When Cs₃RbCu₂P₂ [#6] is calculated with r2SCAN+rVV10, the unit-cell volume is 248.7 Å³ and the number of formula units Z is 1.